{"compound": "YScN2 (yttrium scandium nitride)", "space_group": "Cmmm", "method": "PET-OMAD-S (machine-learned potential)", "unit cell volume [Å³]": 306.7, "number of atoms in the cell": 24, "volume per atom [Å³]": 12.78}
{"compound": "KCd2Bi2", "space_group": "P4/nmm", "method": "r2SCAN+rVV10", "conventional cell volume (10 atoms) [Å³]": 320.5}